HSE06 gives interstitial Se in MgZn3Se4 (P-43m) (remark: further charges may be stable) a (0/2+) level relative to the valence band maximum of 0.45 eV and a (0/2+) level's depth below the conduction band minimum of 2.19 eV. HSE06 predicts that F incorporated on the S sublattice in monoclinic hexaindium heptasulfide (In<sub>6</sub>S<sub>7</sub>) (#11) (2e (0.83, 0.25, 0.97)) has a (0/+) level relative to the valence band maximum of 0.81 eV and a (0/+) level's depth below the conduction band minimum of 0.00 eV. r2SCAN with HSE06 band edges gives a Cu interstitial defect in β-magnesium sulfate (remark: further charges may be stable) a (+/2+) level relative to the valence band maximum of 1.95 eV, a (+/2+) level's depth below the conduction band minimum of 5.90 eV, a (-/+) level relative to the valence band maximum of 5.79 eV and a (-/+) level's depth below the conduction band minimum of 2.05 eV. r2SCAN with HSE06 band edges predicts that Mg on Tb's site in TbHo3S6 (P21/m) (remark: further charges may be stable; 4f levels left out) has a (-/+) level relative to the valence band maximum of 0.38 eV and a (-/+) level's depth below the conduction band minimum of 1.52 eV. r²SCAN predicts that Zn on In's site next to interstitial H in bixbyite In2O3 (Ia-3) has a (0/+) level relative to the valence band maximum of 0.08 eV. HSE06 predicts that C incorporated on the N sublattice in cubic Mg<sub>4</sub>P<sub>6</sub>N<sub>12</sub>S (#217) has a (0/+) level relative to the valence band maximum of 0.68 eV, a (0/+) level's depth below the conduction band minimum of 5.67 eV, a (-/0) level relative to the valence band maximum of 2.58 eV and a (-/0) level's depth below the conduction band minimum of 3.77 eV. HSE06 gives a Cd monovacancy in monoclinic CaCdSn<sub>2</sub>Se<sub>4</sub> (#10) (remark: further charges may be stable) a (-/0) level relative to the valence band maximum of 0.00 eV, a (-/0) level's depth below the conduction band minimum of 0.27 eV, a (2-/-) level relative to the valence band maximum of 0.00 eV and a (2-/-) level's depth below the conduction band minimum of 0.27 eV. HSE06 gives a H interstitial defect in tetragonal ErBi<sub>2</sub>O<sub>4</sub>Cl (#123) (remark: 4f levels left out) a (0/+) level relative to the valence band maximum of 2.45 eV and a (0/+) level's depth below the conduction band minimum of 0.00 eV. r²SCAN predicts that Y incorporated on the Hf sublattice next to Al incorporated on the Zr sublattice in HZO (HfZrO<sub>4</sub>) (#7) (ordered alloy) (remark: the host may rearrange around Al_Zr–Y_Hf(+1)) has a (0/+) level relative to the valence band maximum of -0.03 eV. r2SCAN with HSE06 band edges predicts that an As monovacancy in monoclinic CaMg(AsO<sub>4</sub>)F (#15) has a (+/2+) level relative to the valence band maximum of 2.17 eV, a (+/2+) level's depth below the conduction band minimum of 4.15 eV, a (0/+) level relative to the valence band maximum of 3.00 eV and a (0/+) level's depth below the conduction band minimum of 3.32 eV. HSE06 gives Cr on Zn's site in Ba2ZnO3 (C2/c) a (2+/3+) level relative to the valence band maximum of 0.49 eV, a (2+/3+) level's depth below the conduction band minimum of 3.92 eV, a (+/2+) level relative to the valence band maximum of 2.29 eV, a (+/2+) level's depth below the conduction band minimum of 2.12 eV, a (0/+) level relative to the valence band maximum of 2.97 eV and a (0/+) level's depth below the conduction band minimum of 1.44 eV. r2SCAN+rVV10 with HSE06 band edges predicts that interstitial In in Ba3In2P4 (C2/c) (remark: further charges may be stable) has a (+/3+) level relative to the valence band maximum of 0.66 eV, a (+/3+) level's depth below the conduction band minimum of 1.16 eV, a (0/+) level relative to the valence band maximum of 1.40 eV, a (0/+) level's depth below the conduction band minimum of 0.42 eV, a (-/0) level relative to the valence band maximum of 1.59 eV and a (-/0) level's depth below the conduction band minimum of 0.23 eV. r²SCAN gives an Y monovacancy next to N incorporated on the O sublattice in cubic yttrium oxide a (2+/4+) level relative to the valence band maximum of 0.01 eV, a (+/2+) level relative to the valence band maximum of 1.36 eV, a (0/+) level relative to the valence band maximum of 1.61 eV and a (3-/0) level relative to the valence band maximum of 2.45 eV. r2SCAN with HSE06 band edges predicts that a H interstitial defect in trigonal RbNaZn<sub>2</sub>P<sub>2</sub> (#164) (remark: further charges may be stable) has a (-/+) level relative to the valence band maximum of 0.72 eV and a (-/+) level's depth below the conduction band minimum of 0.90 eV. HSE06 gives Cu on Nb's site in sulvanite Cu3NbS4 (P-43m) a (-/0) level relative to the valence band maximum of 0.78 eV, a (-/0) level's depth below the conduction band minimum of 1.85 eV, a (2-/-) level relative to the valence band maximum of 1.99 eV and a (2-/-) level's depth below the conduction band minimum of 0.64 eV. DD-RSH-CAM predicts that Ga incorporated on the Sb sublattice in antimonselite (antimony selenide) (Wyckoff position 4c at (0.36, 0.25, 0.96)) (remark: further charges may be stable) has a (2-/0) level relative to the valence band maximum of 1.27 eV and a (2-/0) level's depth below the conduction band minimum of 0.11 eV. r2SCAN with HSE06 band edges gives Y on Ba's site in BaSO4 (Pnma) a (-/+) level relative to the valence band maximum of 4.90 eV, a (-/+) level's depth below the conduction band minimum of 3.22 eV, a (3-/-) level relative to the valence band maximum of 5.92 eV and a (3-/-) level's depth below the conduction band minimum of 2.19 eV. HSE06 gives F incorporated on the Te sublattice in monoclinic Ag<sub>2</sub>CdGeTeSe<sub>3</sub> (#8) a (0/+) level relative to the valence band maximum of 0.69 eV and a (0/+) level's depth below the conduction band minimum of 0.01 eV. HSE06 predicts that O incorporated on the As sublattice in tetragonal BeZnSi<sub>2</sub>As<sub>4</sub> (#82) has a (-/+) level relative to the valence band maximum of 0.91 eV and a (-/+) level's depth below the conduction band minimum of 0.85 eV. HSE06 predicts that holes trapped by the film itself in amorphous O-Ta (28.6 at.% Ta, balance O) (average over sites) (remark: this method failed its lab check; a learned potential made the glass) has a (+/2+) level relative to the valence band maximum of 1.88 eV, a (+/2+) level's depth below the conduction band minimum of 3.01 eV, a (0/+) level relative to the valence band maximum of 1.01 eV, a (0/+) level's depth below the conduction band minimum of 3.87 eV, a (0/2+) level relative to the valence band maximum of 1.45 eV and a (0/2+) level's depth below the conduction band minimum of 3.44 eV. r2SCAN with HSE06 band edges predicts that In on Si's site in α-Si3N4 (P31c) (site 6c at 0.08 0.51 0) (remark: further charges may be stable) has a (-/0) level relative to the valence band maximum of 1.00 eV and a (-/0) level's depth below the conduction band minimum of 5.13 eV. r2SCAN with HSE06 band edges predicts that Al incorporated on the Ti sublattice in orthorhombic TiGeO<sub>4</sub> (#65) (remark: further charges may be stable) has a (-/0) level relative to the valence band maximum of 0.41 eV and a (-/0) level's depth below the conduction band minimum of 2.49 eV. HSE06 gives interstitial H in Ag2SnTeSe2 (Cmc21) a (0/+) level relative to the valence band maximum of 0.75 eV and a (0/+) level's depth below the conduction band minimum of 0.00 eV. DD-RSH-CAM predicts that Cl incorporated on the O sublattice in tetragonal Na<sub>5</sub>Pr<sub>4</sub>Si<sub>4</sub>O<sub>16</sub>F (#82) (8g (0.11, 0.38, 0.03)) (remark: 4f levels left out) has a (-/+) level relative to the valence band maximum of 6.69 eV and a (-/+) level's depth below the conduction band minimum of 1.65 eV. HSE06 predicts that Fe on Hf's site in Sr2Hf3O8 (C2/m) (site 4h at 0 0.26 0.5) has a (0/+) level relative to the valence band maximum of 1.15 eV, a (0/+) level's depth below the conduction band minimum of 4.81 eV, a (-/0) level relative to the valence band maximum of 1.29 eV, a (-/0) level's depth below the conduction band minimum of 4.66 eV, a (2-/-) level relative to the valence band maximum of 3.74 eV and a (2-/-) level's depth below the conduction band minimum of 2.21 eV. HSE06 predicts that Bi on Si's site in amorphous SiO2 (mean over sites) (remark: this method failed its lab check; a learned potential made the glass; HSE06 spreads holes too much in silica) has a (0/+) level relative to the valence band maximum of 1.80 eV, a (0/+) level's depth below the conduction band minimum of 5.69 eV, a (-/0) level relative to the valence band maximum of 2.86 eV and a (-/0) level's depth below the conduction band minimum of 4.64 eV. r2SCAN with HSE06 band edges gives La incorporated on the Ca sublattice in monoclinic Ba<sub>2</sub>CaUO<sub>6</sub> (#12) (remark: further charges may be stable) a (0/+) level relative to the valence band maximum of 3.06 eV and a (0/+) level's depth below the conduction band minimum of 1.05 eV. HSE06 predicts that Si incorporated on the Ga sublattice in tetragonal GaAlSb<sub>2</sub> (#122) has a (0/+) level relative to the valence band maximum of 1.38 eV, a (0/+) level's depth below the conduction band minimum of 0.04 eV, a (-/0) level relative to the valence band maximum of 1.39 eV and a (-/0) level's depth below the conduction band minimum of 0.03 eV. r2SCAN with HSE06 band edges predicts that an O monovacancy in orthorhombic lanthanum gallate (#62) (on the 8d position, fractional coordinates 0.23, 0.54, 0.73) (remark: further charges may be stable) has a (+/2+) level relative to the valence band maximum of 3.27 eV, a (+/2+) level's depth below the conduction band minimum of 2.15 eV, a (0/+) level relative to the valence band maximum of 3.41 eV, a (0/+) level's depth below the conduction band minimum of 2.01 eV, a (2-/0) level relative to the valence band maximum of 5.17 eV and a (2-/0) level's depth below the conduction band minimum of 0.25 eV. HSE06 gives a H interstitial defect in rhombohedral InSiTe (#166) a (-/+) level relative to the valence band maximum of 0.41 eV and a (-/+) level's depth below the conduction band minimum of 0.49 eV. DD-RSH-CAM gives Nb incorporated on the Hf sublattice in tetragonal hafnium titanate (HfTiO<sub>4</sub>) (#88) a (0/+) level relative to the valence band maximum of 3.72 eV and a (0/+) level's depth below the conduction band minimum of 2.24 eV. HSE06 gives Si vacancy in Cu2CdSiSeS3 (Cm) a (+/2+) level relative to the valence band maximum of 0.57 eV, a (+/2+) level's depth below the conduction band minimum of 1.52 eV, a (2-/-) level relative to the valence band maximum of 1.21 eV and a (2-/-) level's depth below the conduction band minimum of 0.87 eV.